First-principles data

Task: estimate the r²SCAN result for HfNi4Hg in F-43m.
Answer: conventional cell volume 316.4 Å³, number of atoms in the cell 24 and volume per atom 13.18 Å³

Task: estimate the rVV10 result for Zr3Se4Te2 in P-3m1.
Answer: conventional cell volume (Z = 1) 250.8 Å³

Q: What does r²SCAN+U+rVV10 give for CoTa2O7 in C2/c?
A: The conventional cell volume is 450.8 Å³, the number of atoms in the cell is 40 and the volume per atom is 11.27 Å³.

Task: estimate the r²SCAN result for HgPbSe2 in P-4m2.
Answer: conventional cell volume 138.1 Å³, number of atoms in the cell 4 and volume per atom 34.53 Å³

Task: estimate the GGA-PBEsol result for Mn2FeGe in F-43m (remark: doubtful).
Answer: conventional cell volume 178.7 Å³ and number of formula units Z 4

Task: estimate the GGA-PBE result for Ag5CuSn2 in Pm.
Answer: conventional cell volume 149.3 Å³ and number of atoms in the cell 8

Q: What does EAM (force field) give for W2CoPt in Pmm2?
A: The conventional cell volume is 61.53 Å³ and the number of atoms in the cell is 4.

Q: What does GGA-PBE give for Cs2ZrTe3 in C2/m?
A: The conventional cell volume is 1241 Å³, the number of formula units Z is 4 and the volume per atom is 51.72 Å³.

Q: What does r²SCAN+U give for hexagonal strontium cobaltite?
A: The conventional cell volume (10 atoms) is 119.0 Å³.

Q: What does r²SCAN give for RbB4CN3 in P-62m?
A: The conventional cell volume (27 atoms) is 387.7 Å³.

Task: estimate the MS-B86bl result for cesium hexafluoroosmate(V) in R-3m.
Answer: conventional cell volume (hexagonal axes, 24 atoms) 528.7 Å³

Q: What does HSE12s give for Sn3Si7 in I-4m2?
A: The conventional cell volume is 477.6 Å³ and the number of formula units Z is 2.

Q: What does PBE+D3(BJ) give for Janus SnSSe in P3m1?
A: The conventional cell volume is 72.13 Å³ and the number of atoms in the cell is 3.

Task: estimate the GGA-PBE result for Co in Fm-3m.
Answer: conventional cell volume (4 atoms) 43.54 Å³

Q: What does r²SCAN+SOC give for LaCd2HgSi in I4mm?
A: The conventional cell volume is 232.5 Å³ and the number of atoms in the cell is 10.

Q: What does r²SCAN give for RbLiCdO2 in C2/m?
A: The conventional cell volume (Z = 4) is 324.6 Å³ and the volume per atom is 16.23 Å³.

Q: What does r²SCAN give for HfNi3 in I4/mmm?
A: The conventional cell volume is 202.1 Å³, the number of atoms in the cell is 16 and the volume per atom is 12.63 Å³.

Q: What does r²SCAN+rVV10 give for K3Ac3PuSe8 in R-3m?
A: The conventional cell volume (hexagonal axes) is 1584 Å³, the number of formula units Z is 3 and the volume per atom is 35.19 Å³.

Q: What does DFT-LDA give for Th7Ge3 in P63mc?
A: The conventional cell volume (20 atoms) is 541.4 Å³.

Q: What does r²SCAN+rVV10 give for Bi2Ge5As2Te11 in R3m?
A: The conventional cell volume (hexagonal axes) is 1729 Å³ and the number of atoms in the cell is 60.

Q: What does GGA-PBEsol give for Ba3W2O9 in R-3m?
A: The conventional cell volume (hexagonal axes, 42 atoms) is 583.8 Å³.

Task: estimate the r²SCAN result for Nb6C2O3N in Cm.
Answer: conventional cell volume (Z = 2) 282.8 Å³

Task: estimate the GGA-PBEsol result for ZrTiGe2O8 in Immm.
Answer: conventional cell volume 252.6 Å³, number of formula units Z 2 and volume per atom 10.53 Å³

Task: estimate the GGA-PBE result for monoclinic basic iron sulfate in C2/c.
Answer: conventional cell volume 366.1 Å³, number of atoms in the cell 32 and volume per atom 11.44 Å³

Q: What does r²SCAN give for La3CO2 in P-3m1?
A: The conventional cell volume is 112.0 Å³ and the number of atoms in the cell is 6.

Task: estimate the r²SCAN+rVV10 result for RbPd2Se3 in P-3m1.
Answer: conventional cell volume 315.0 Å³ and number of atoms in the cell 12

Task: estimate the r²SCAN result for SrAg2Pd in Cmcm.
Answer: conventional cell volume 353.9 Å³, number of atoms in the cell 16 and volume per atom 22.12 Å³

Task: estimate the TM result for BaAgSn3 in I4mm.
Answer: conventional cell volume (Z = 2) 279.1 Å³

Q: What does optB88-vdW give for RbPbI2Br in Pmmm?
A: The conventional cell volume is 221.2 Å³ and the number of atoms in the cell is 5.

Q: What does PBE+D3(BJ) give for ordered ReVS3.5Te0.5 in P3m1?
A: The conventional cell volume is 206.1 Å³ and the number of atoms in the cell is 12.

Q: What does r²SCAN give for Sc2MoZn in P4/mmm?
A: The conventional cell volume is 73.79 Å³ and the number of formula units Z is 1.

Task: estimate the GGA-PBEsol result for Zr2SiN in P63/mmc.
Answer: conventional cell volume 120.8 Å³ and number of formula units Z 2